DFT results

PdRh4Ru2 in R-3m | r²SCAN | CIELAB lightness L* 92 | a* -1 | b* value 3 | chroma (C*_ab) 3
Hf2Zr3 in C2/c | r²SCAN | ε_2^inter(3 eV) 18 | ε_2^inter(5 eV) 7.5
Cd2Te3Zn in Cc, antisite Te on the Zn sublattice | r2SCAN+rVV10 with HSE06 band edges | unpaired electron count at charge +2 0.00 | unpaired electron count at charge +1 1 | unpaired electron count at charge 0 0.00 | unpaired electron count at charge -1 1 | unpaired electron count at charge -2 0.00
Sr5VN5 in Pbcm | r2SCAN shifted to the HSE06 gap | calculated excess of the optical onset over the energy gap 0.40 eV | photon energy at which the direct absorption coefficient reaches 10 μm⁻¹ 3.11 eV | direct optical absorption coefficient α at λ = 589 nm 0.00 per μm | ideal PCE at 0.5 μm absorber thickness (direct transitions only) 9.3 %
C13H11Cl2NO2S in P-1 | r2SCAN+rVV10 shifted to the HSE06 gap | photon energy at which the direct absorption coefficient reaches 1 μm⁻¹ 4.32 eV | calculated excess of the optical onset over the energy gap 0.05 eV | photon energy at which the direct absorption coefficient reaches 10 μm⁻¹ 4.69 eV | direct optical absorption coefficient α at λ = 589 nm 0.00 per μm | ideal PCE at 0.5 μm absorber thickness (direct transitions only) 0.0 %
Cd2Se3Te2Zn3 in R3m | PET-OMat-S (machine-learned potential) (remark: without LO-TO splitting) | highest optical phonon frequency at Γ 217 cm⁻¹
C2H9Ag2N2S3Sb in Pc | r2SCAN+rVV10 and r2SCAN (remark: signs depend on the cell's orientation) | piezo constant e31 -0.10 C/m2 | piezo constant e32 -0.05 C/m2 | piezo constant e33 -0.24 C/m2 | piezo constant e35 0.01 C/m2
RuPtO4 in Cmmm, at 6 GPa | r²SCAN (remark: doubtful) | frequency of the lowest Γ-point optical mode (negative values denote imaginary frequencies) 99.82 cm⁻¹
(201) BeSi3V2 surface in C2221 | r²SCAN | surface energy γ 2.26 J m⁻²
F6Rb3Zn in P-1, in the unit cell of K3ZnF6 | GGA-PBEsol | frequency of the lowest Γ-point optical mode (negative values denote imaginary frequencies) 45.62 cm⁻¹
V6AlSb in Pm-3 | r²SCAN | V magnetic moment 0.21 Bohr magnetons
LaNPRu in P4/nmm | r²SCAN | shear modulus μ 97.8 GPa | Young's modulus E 248 GPa | Poisson ratio 0.27 | theoretical density 7.43 g/cm3 | bulk modulus (K) 177 GPa | elastic anisotropy index Aᵁ 0.18
MnRu4Ti3 in P4/mmm | r²SCAN | orbital-resolved DOS at E_F for Ti 3d (eV⁻¹ per Ti atom) 0.32 | orbital-resolved DOS at E_F for Mn 3d (eV⁻¹ per Mn atom) 0.44 | orbital-resolved DOS at E_F for Ru 4d (eV⁻¹ per Ru atom) 0.36
Ca5FSb3 in I4/mcm, p-type carriers | HSE06 + spin-orbit coupling | thermoelectric power (TEP) at 300 K with doping of 1e+18 per cubic centimetre 349 μV/K | thermoelectric power (TEP) at 300 K with doping of 1e+19 per cubic centimetre 166 μV/K | thermoelectric power (TEP) at 300 K with doping of 1e+20 per cubic centimetre 56 μV/K
monoclinic lanthanum niobate, La self-interstitial, at the defect's most favorable μ limit | r2SCAN with HSE06 band edges | E_form (E_F at midgap) 2.12 eV
Br2Cd3O6Te2 in C2/m | r2SCAN+rVV10 | convex hull distance ΔE_hull 44 meV per atom | E_coh per atom 3.43 eV per atom | theoretical density 5.65 g/cm3 | spin-orbit-corrected formation energy per atom -1.180 eV per atom